Calculated properties

Formula, Space group, System, Method, Remark, Result
intermetallic Y4CoSn8, #25, -, r2SCAN, -, crystallographic density D_x 6.98 g/cc; decomposition energy (negative if stable) 27 meV atom⁻¹; cohesive energy per atom 4.20 eV atom⁻¹; density of states at the Fermi energy 0.42 per eV per atom
intermetallic YNi4Sn2, #140, -, r2SCAN, -, imaginary part of the interband dielectric function at 3 eV 14; imaginary part of the interband dielectric function at 5 eV 8.2
vanadium rhodium zinc germanide VRh4Zn2Ge, #123, -, r2SCAN, -, elastic constant C11 323 GPa; elastic constant C12 131 GPa; elastic constant C13 180 GPa; elastic constant C33 281 GPa; elastic constant C44 94.8 GPa; elastic constant C66 59.2 GPa
Cs2GeS3, #12, -, r²SCAN+rVV10, -, energy above hull (E_hull) 0.0 meV atom⁻¹; cohesive energy per atom 3.64 eV atom⁻¹; crystallographic density D_x 3.61 g/cc
PbCuAsO4, P-1, at 300 K, r2SCAN, -, lattice thermal conductivity along the a axis within a single 100 nm grain 1.5 W/m-K; intragranular κ_lat along the b axis (grain size 100 nm) 1.2 W/m-K; phonon thermal conductivity in the c direction inside one 100 nm grain 1.3 W/m-K
sodium gallium arsenide NaGaAs, #12, "neutral antisite Ga on the As sublattice, supercell size: 36 atoms, reference: pure elements", r²SCAN+D3(BJ), doubtful: it includes the strain energy of another functional's geometry, formation energy 2.18 eV
Sr3TeS2, #164, -, r²SCAN+rVV10, -, energy above hull (E_hull) 37 meV atom⁻¹; cohesive energy per atom 4.72 eV atom⁻¹; crystallographic density D_x 4.16 g/cc; energy of formation including the spin-orbit interaction -2.300 eV atom⁻¹
film of Hf5Ge3 (10-11) on tetragonal PbTiO3 (210), -, -, r²SCAN+rVV10 with HSE06 band edges, this method failed a lab check: a barrier's change between two metals on one substrate, n-SBH 0.31 eV; p-SBH 2.55 eV
intermetallic Ca2Zn4AlSn3, #21, -, LDA, -, E_form -0.29 eV atom⁻¹
ZrVCu2Sn4, P4mm, -, PBEsol, -, computed band gap 0.00 eV
V/CdZnTe2 (110) Schottky contact, -, -, r2SCAN, -, specific interface energy γ_i 0.710 J/m^2
SrGa2Te2Se2, #66, (113) facet, r2SCAN, -, surface energy σ 0.33 J/m^2
scandium bismuth telluride Sc3Bi2Te, #164, -, r²SCAN+SOC, doubtful: it includes the strain energy of another functional's geometry, E_form -0.99 eV atom⁻¹
ilmenite CdSnO3, #148, -, PET-MAD-S 1.6 (machine-learned potential), -, cell volume per atom 13.0 Å³ per atom
BaZn2(PO4)2, #14, "O-site vacancy, 4e (0.44, 0.65, 0.62), under optimal growth conditions for forming this defect", r²SCAN with HSE06 band edges, further charges may be stable, midgap formation energy 1.20 eV
briartite (Cu2FeGeS4), -, -, r²SCAN and PBEsol+U, -, "maximum squared thickness-shear coupling factor 0.0 %; largest thin-film piezoelectric coefficient e_31,f 0.07 C m⁻²; energy-harvesting figure of merit FOM_max 0 GPa"